Calculated properties

BiSb₃STe₅ (R3m) / optB88-vdW / conventional cell volume (hexagonal axes, 30 atoms): 972.6 Å³
Rb₅Ca₂Y₂TaO₁₀ (C2/m) / r²SCAN / volume of the conventional unit cell: 658.4 Å³ / number of formula units Z: 2
Ta₇W₅ (Cmmm) / PET-OMat-S (machine-learned potential) / unit cell volume (Z = 2): 414.8 Å³ / volume per atom: 17.28 Å³
BaYAs (I4/mmm) / GAM / volume of the unit cell (12 atoms): 401.7 Å³
YRu (Pm-3m) / SCAN / conventional cell volume (2 atoms): 38.79 Å³
Mg₄ON₂ (R3m) / r2SCAN+rVV10 / volume of the unit cell (hexagonal axes): 257.5 Å³ / number of atoms in the cell: 21
MgSeO₃·3H₂O (P2₁3) / GGA-PBEsol / conventional cell volume (Z = 4): 554.4 Å³
4H-ZnS / SevenNet-0 (machine-learned potential) / unit cell volume (8 atoms): 162.0 Å³
Ga₅N₂P₂As (Imm2) / r²SCAN / cell volume (20 atoms): 333.1 Å³ / volume per atom: 16.65 Å³
Ag₂HfS₃ (Cmce) / r²SCAN / unit cell volume: 975.8 Å³ / number of formula units Z: 8
La₂Rh₃Hg (R3̄m) / r²SCAN / unit-cell volume (hexagonal axes, 18 atoms): 362.5 Å³ / volume per atom: 20.14 Å³
NaCl-type LaSe / rev-vdW-DF2 / unit cell volume: 227.3 Å³ / number of atoms in the cell: 8